Calculated properties

ScHf8Mo4Sn3B20 in P-3m1 by r2SCAN meta-GGA => unit-cell volume 825.1 Å³, number of atoms in the cell 72
NaInSi2O6 in C2/c by HSE06 hybrid DFT => unit-cell volume 468.8 Å³, number of formula units Z 4, volume per atom 11.72 Å³
CrCu3TeSe3 in R3m by HSE06 hybrid DFT => unit-cell volume (hexagonal axes, 24 atoms) 575.3 Å³
ZnGa2S2Te2 in P1 by r2SCAN meta-GGA => unit-cell volume 180.0 Å³, number of formula units Z 1
V2RuCoGe2 in Pmn21 by r2SCAN meta-GGA => unit-cell volume (12 atoms) 162.0 Å³, volume per atom 13.50 Å³
NbW2TaSi5 in Cm by PET-OMat-S (machine-learned potential) => unit-cell volume 270.7 Å³, number of formula units Z 2, volume per atom 15.04 Å³
lawrencite (FeCl2) in R-3m by PET-OMATPES (a learned potential that was trained on r2SCAN), at its own relaxed structure and not DFT's => unit-cell volume (hexagonal axes) 199.2 Å³, number of formula units Z 3, volume per atom 22.13 Å³
ScHfNi in Pnma by GGA-PBEsol => unit-cell volume 216.2 Å³, number of formula units Z 4, volume per atom 18.01 Å³
Mn5Ga in Cmmm by PET-OMat-S (machine-learned potential) => unit-cell volume (Z = 2) 142.0 Å³
Be3InPAs2 in P-6m2 by MACE-MPA-0 (machine-learned potential) => unit-cell volume 119.4 Å³, number of formula units Z 1, volume per atom 17.06 Å³
CaPdSn2 in Cmcm by PET-OMat-S (machine-learned potential) => unit-cell volume 381.2 Å³, number of atoms in the cell 16, volume per atom 23.82 Å³
Dy6MgSc2HfS14 in P2/m by r2SCAN+rVV10 => unit-cell volume (24 atoms) 500.6 Å³
ScCo2Be3 in P6/mmm by GGA-PBEsol => unit-cell volume (Z = 1) 64.86 Å³
ScGeTe4 in Cmc21 by r2SCAN+D4 => unit-cell volume (24 atoms) 722.2 Å³, volume per atom 30.09 Å³
CuAl2-type CuIn2 in I4/mcm by TM => unit-cell volume (12 atoms) 226.2 Å³, volume per atom 18.85 Å³
SiC in P63mc by GGA-PBEsol => unit-cell volume (32 atoms) 330.6 Å³